| Formula | Symmetry | Functional | avg. distance from Zn to its 4 NNs [angstrom] |
|---|---|---|---|
| Zn2Cd2SSe2Te | Amm2 | r2SCAN | 2.500 |